First-principles data

r²SCAN with spin–orbit coupling gives ZrTi5Rh6 (Cmmm) a magneto-crystalline anisotropy energy density K$_{MCA}$ of 0.014 MJ/m³, a magnetic anisotropy ΔE of 0.0080 meV per magnetic atom and a net spin magnetization of 0.13 T. r²SCAN with spin–orbit coupling gives the Ta-Mn-Ga compound Ta$_3$Mn$_4$Ga (#123) a magneto-crystalline anisotropy energy density K$_{MCA}$ of -3.84 MJ/m³, a magnetic anisotropy ΔE of -1.4 meV per magnetic atom and a net spin magnetization of 0.58 T. r²SCAN with spin–orbit coupling predicts that nickel chromium telluride (NiCr$_2$Te$_6$) (#162) has a magneto-crystalline anisotropy energy density K$_{MCA}$ of -1.14 MJ/m³ and a magnetic anisotropy ΔE of -0.81 meV per magnetic atom. r²SCAN with spin–orbit coupling gives Cs2CrCl6 (P63mc) a magneto-crystalline anisotropy energy density K$_{MCA}$ of -0.22 MJ/m³, a magnetic anisotropy ΔE of -0.35 meV per magnetic atom and a net spin magnetization of 0.09 T.